Simulation summary

formula & symmetry & system & method & remark & result \\
\hline
LaAu6Si2 & P4/mmm & +1.6% biaxial strain in the (001) plane, other dimensions held & CHGNet 0.3.0 (machine-learned potential) & - & strain-induced change in total energy 5.875 meV/atom; half-trace of the in-plane stress tensor (compression negative) 2.875 GPa \\
SiO$_{2}$ & P2$_{1}$/c, no. 14 & (100) plane strained biaxially by +1.5%, remaining dimensions unchanged & r²SCAN & - & strain-induced change in total energy 0.633 meV/atom; half-trace of the in-plane stress tensor (compression negative) 0.974 GPa \\
SrPtO3 & Imma & -1% biaxial strain in the (100) plane & r²SCAN & - & strain-induced change in total energy 2.610 meV/atom; half-trace of the in-plane stress tensor (compression negative) -3.378 GPa \\
AlSCl & P3m1 & +1.5% uniaxial strain along [1-100], other dimensions held & LDA & - & strain-induced change in total energy 0.941 meV/atom; σ (uniaxial, tension positive) 1.344 GPa \\
WMoSiGe$_{3}$ & Cm, no. 8 & [100] axis strained uniaxially by -0.5% & MACE-MPA-0 (machine-learned potential) & - & strain-induced change in total energy 0.383 meV/atom; σ (uniaxial, tension positive) -1.650 GPa \\
Li2CN2 & I4/mmm & -0.5% biaxial strain in the (001) plane & PET-OMat-S (machine-learned potential) & - & strain-induced change in total energy 0.125 meV/atom; half-trace of the in-plane stress tensor (compression negative) -0.336 GPa \\
BaTl$_{2}$O$_{4}$ & Cmcm, no. 63 & [001] axis strained uniaxially by +1.5% & r²SCAN & - & strain-induced change in total energy 0.993 meV/atom; σ (uniaxial, tension positive) 1.414 GPa \\
Cu3CS4 & I-42m & +1% uniaxial strain along [001], other dimensions held & r2SCAN+D3(BJ)-ATM & - & strain-induced change in total energy 0.692 meV/atom; σ (uniaxial, tension positive) 1.423 GPa \\
Sc$_{2}$CF$_{2}$ & R$\bar{3}$m, no. 166 & [11$\bar{2}$0]–[0001] shear strain: +0.75% & SevenNet-0+D3(BJ) (machine-learned potential) & - & strain-induced change in total energy 0.117 meV/atom; shear stress component 0.384 GPa \\
hexagonal WSi2 & P6222 & +0.5% uniaxial strain along [1-100] & r²SCAN & - & strain-induced change in total energy 0.420 meV/atom; σ (uniaxial, tension positive) 2.005 GPa \\
CsB$_{3}$S$_{5}$ & P1, no. 1 & uniaxial ε_[100] = +3%, ε$_{⊥}$ = 0 & MACE-MPA-0 (machine-learned potential) & - & strain-induced change in total energy 3.892 meV/atom; σ (uniaxial, tension positive) 1.644 GPa \\
AlN & - & uniaxial ε_[0001] = +1%, ε$_{⊥}$ = 0 & revTPSS & - & strain-induced change in total energy 1.107 meV/atom; σ (uniaxial, tension positive) 3.598 GPa \\
wurtz-stannite Ag$_{2}$CdSiS$_{4}$ & - & +1.2% (010) biaxial strain & r2SCAN+D3(BJ)+SOC & - & strain-induced change in total energy 1.337 meV/atom; half-trace of the in-plane stress tensor (compression negative) 0.836 GPa \\
α-Mg$_{2}$C$_{3}$ & - & (001) plane strained biaxially by -3.6%, remaining dimensions unchanged & PET-OMat-S (machine-learned potential) & - & strain-induced change in total energy 26.68 meV/atom; half-trace of the in-plane stress tensor (compression negative) -9.741 GPa \\
Si$_{7}$C & Pmm2, no. 25 & [010] axis strained uniaxially by -1.2% & PBEsol & - & strain-induced change in total energy 1.474 meV/atom; σ (uniaxial, tension positive) -2.291 GPa \\
FrK$_{2}$NbO$_{4}$ & I$\bar{4}$2m, no. 121 & [110]–[001] shear strain: +1.5% & PET-MAD-S 1.6 (machine-learned potential) & - & strain-induced change in total energy -0.015 meV/atom; shear stress component 0.097 GPa \\
Na$_{4}$MgSi$_{2}$Se$_{6}$ & C2, no. 5 & [100] axis strained uniaxially by -2% & r²SCAN & - & strain-induced change in total energy 1.958 meV/atom; σ (uniaxial, tension positive) -1.246 GPa \\
HfRhP & Pnma, no. 62 & +1.5% (001) biaxial strain & SevenNet-0 (machine-learned potential) & - & strain-induced change in total energy 2.651 meV/atom; half-trace of the in-plane stress tensor (compression negative) 1.844 GPa \\
FeSi-type PtAl & - & [110] axis strained uniaxially by +0.5% & MACE-MPA-0 (machine-learned potential) & - & strain-induced change in total energy 0.208 meV/atom; σ (uniaxial, tension positive) 0.891 GPa \\
ordered AlP$_{0.5}$Sb$_{0.5}$ & R3m, no. 160 & (10$\bar{1}$0) plane strained biaxially by -4.5%, remaining dimensions unchanged & PET-OMAD-S+D3(BJ) (machine-learned potential) & - & strain-induced change in total energy 51.81 meV/atom; half-trace of the in-plane stress tensor (compression negative) -8.430 GPa \\
tetradymite-type Bi2Te2Se & R-3m & +3% uniaxial strain along [1-100] & rVV10 & - & strain-induced change in total energy 4.587 meV/atom; σ (uniaxial, tension positive) 1.448 GPa \\
SC16 GaAs & - & uniaxial ε_[111] = -4.5%, ε$_{⊥}$ = 0 & PBEsol & - & strain-induced change in total energy 17.88 meV/atom; σ (uniaxial, tension positive) -6.371 GPa \\
Sc$_{2}$PBi & P6$_{3}$/mmc, no. 194 & +0.5% (11$\bar{2}$0) biaxial strain & PET-OMAD-S (machine-learned potential) & - & strain-induced change in total energy 0.385 meV/atom; half-trace of the in-plane stress tensor (compression negative) 0.557 GPa \\
VCu$_{8}$ & I4/mmm, no. 139 & [001] axis strained uniaxially by +3% & SevenNet-0 (machine-learned potential) & not the ground state & strain-induced change in total energy 2.277 meV/atom; σ (uniaxial, tension positive) 2.084 GPa \\
cubic PdSe$_{2}$ & - & [110]–[001] shear strain: +1.8% & PET-OMat-S (machine-learned potential) & - & strain-induced change in total energy 0.340 meV/atom; shear stress component 0.317 GPa \\
MgCd$_{3}$Ga$_{5}$ & Fmm2, no. 42 & [100]–[001] shear strain: +3.6% & PET-OMat-S (machine-learned potential) & - & strain-induced change in total energy 0.564 meV/atom; shear stress component 0.225 GPa \\
L21 TiCo$_{2}$Ge & - & -1% (110) biaxial strain & PET-OMat-S (machine-learned potential) & - & strain-induced change in total energy 2.608 meV/atom; half-trace of the in-plane stress tensor (compression negative) -3.439 GPa \\